## Bi2ZnZrO6 in R3, Cr on Zr's site
r²SCAN with HSE06 band edges results
transition level above valence band (-1/-4): 3.87 eV
transition level below conduction band (-1/-4): 0.39 eV

## Li(NH₃)BH₄ in Pnma, orthorhombic, point defect Vac_N
hybrid DFT (HSE06) results
transition level above valence band (+1/-1): 4.44 eV
transition level below conduction band (+1/-1): 2.94 eV

## sapphire (Al₂O₃), Ge_Al-F_O associate
PBE0 results
remark: some electrons of F_O–Ge_Al(-3) may be the host's own; some electrons of F_O–Ge_Al(-4) may be the host's own
transition level above valence band (-3/-4): 7.80 eV

## SiS2-type BeI₂, point defect Cu_Be
hybrid DFT (HSE06) results
transition level above valence band (0/-1): 1.37 eV
transition level below conduction band (0/-1): 3.41 eV

## Cu2In2TeS3 in C2, F on S's site, site 4c at 0.25 0.73 0.73
hybrid DFT (HSE06) results
transition level above valence band (+1/0): 1.03 eV
transition level below conduction band (+1/0): 0.01 eV

## bismuth ruthenium selenide BiRuSe in P2₁/c, monoclinic, point defect Br_Se
r²SCAN with HSE06 band edges results
remark: further charges may be stable
transition level above valence band (+1/0): 0.94 eV
transition level below conduction band (+1/0): 0.01 eV

## silver indium gallium sulfide Ag₂InGaS₄ in I-4, tetragonal, point defect Vac_In
r²SCAN with HSE06 band edges results
remark: further charges may be stable
transition level above valence band (+3/+2): 0.04 eV
transition level below conduction band (+3/+2): 1.79 eV
transition level above valence band (+2/+1): 0.15 eV
transition level below conduction band (+2/+1): 1.68 eV
transition level above valence band (-2/-3): 1.54 eV
transition level below conduction band (-2/-3): 0.29 eV

## indium gallium nitride InGa₇N₈ in Cm, monoclinic, point defect Gaᵢ
r²SCAN with HSE06 band edges results
transition level above valence band (+3/+2): 2.10 eV
transition level below conduction band (+3/+2): 0.59 eV

## zinc-blende GaP in F-43m, vacancy of P next to interstitial H
DFT (r2SCAN) results
remark: v_P–H_i can rearrange into a lower defect
transition level above valence band (+2/0): 0.55 eV
transition level above valence band (0/-1): 1.29 eV

## SrWON₂ in P1, triclinic, point defect F_O, site 1a at 0.49 0.0 0.04
r²SCAN with HSE06 band edges results
remark: further charges may be stable
transition level above valence band (+1/-1): 1.31 eV

## β-Si₃N₄, P_Si-Hf_Si associate
DFT (r2SCAN) results
transition level above valence band (+1/-1): 3.07 eV
transition level above valence band (-1/-3): 3.98 eV

## Ho₂Si₄CN₆ in P2₁/c, monoclinic, point defect P_C
hybrid DFT (HSE06) results
remark: further charges may be stable; 4f levels left out
transition level above valence band (+1/0): 3.93 eV
transition level below conduction band (+1/0): 0.49 eV
transition level above valence band (0/-1): 4.02 eV
transition level below conduction band (0/-1): 0.40 eV

## Sr3ZnPtO6 in R-3c, O vacancy
DD-RSH-CAM results
remark: further charges may be stable
transition level above valence band (+2/+1): 1.16 eV
transition level below conduction band (+2/+1): 4.51 eV
transition level above valence band (+1/0): 2.31 eV
transition level below conduction band (+1/0): 3.36 eV

## SrZnPF in P4/nmm, tetragonal, point defect Fe_Zn
hybrid DFT (HSE06) results
transition level above valence band (+1/0): 0.42 eV
transition level below conduction band (+1/0): 1.29 eV
transition level above valence band (0/-1): 1.47 eV
transition level below conduction band (0/-1): 0.24 eV

## Ag₃SbSe₂S₂ in C2, monoclinic, point defect Sr_Ag, site 2a at 0 0 0
r²SCAN+rVV10 with HSE06 band edges results
remark: further charges may be stable
transition level above valence band (+1/0): 1.06 eV
transition level below conduction band (+1/0): 0.02 eV

## Y3Cu3Sb4 in I-43d, Mg on Cu's site
r²SCAN with HSE06 band edges results
transition level above valence band (+1/0): 0.62 eV
transition level below conduction band (+1/0): 0.01 eV

## hafnium oxide HfO₂ in Pca2₁, orthorhombic, point defect Ag_Hf
r²SCAN with HSE06 band edges results
transition level above valence band (+1/0): 0.70 eV
transition level below conduction band (+1/0): 5.38 eV
transition level above valence band (0/-1): 1.33 eV
transition level below conduction band (0/-1): 4.75 eV
transition level above valence band (-1/-2): 1.99 eV
transition level below conduction band (-1/-2): 4.10 eV

## silver bismuth sulfide AgBiS₂ in R-3m, rhombohedral, point defect Bi_Ag
r²SCAN with HSE06 band edges results
remark: further charges may be stable
transition level above valence band (+2/+1): 1.10 eV
transition level below conduction band (+2/+1): 0.00 eV
transition level above valence band (+1/0): 1.11 eV
transition level below conduction band (+1/0): 0.00 eV

## rubidium platinum sulfide Rb₂Pt₃S₄ in Fmmm, orthorhombic, point defect P_S
hybrid DFT (HSE06) results
transition level above valence band (+1/0): 0.16 eV
transition level below conduction band (+1/0): 2.20 eV
transition level above valence band (0/-1): 0.78 eV
transition level below conduction band (0/-1): 1.59 eV

## magnesium cadmium sulfide MgCd₄S₅ in I-4, tetragonal, point defect Hᵢ
DD-RSH-CAM results
transition level above valence band (+1/-1): 2.68 eV
transition level below conduction band (+1/-1): 0.58 eV

## monoclinic ZrO₂ in P2₁/c, monoclinic, point defect Vac_Zr
r²SCAN with HSE06 band edges results
transition level above valence band (+1/0): 0.93 eV
transition level below conduction band (+1/0): 4.27 eV

## AgCuCdGeSe₄ in I-4, tetragonal, point defect Cd_Ag
r²SCAN+rVV10 with HSE06 band edges results
transition level above valence band (+1/0): 0.81 eV
transition level below conduction band (+1/0): 0.01 eV

## rubidium yttrium sulfide RbYS₂ in R-3m, rhombohedral, point defect Sᵢ
r²SCAN+rVV10 with HSE06 band edges results
transition level above valence band (+2/+1): 0.45 eV
transition level below conduction band (+2/+1): 2.82 eV
transition level above valence band (+1/0): 0.48 eV
transition level below conduction band (+1/0): 2.79 eV
transition level above valence band (0/-2): 3.09 eV
transition level below conduction band (0/-2): 0.18 eV

## diamond cubic Si in Fd-3m, As on Si's site next to Te on Si's site
DFT (r2SCAN) results
transition level above valence band (+2/+1): -0.11 eV